Formula, Symmetry, Method, Calculated E_gap [eV]
Cu2PtBr6, "R-3, no. 148", hybrid DFT (HSE06), 1.62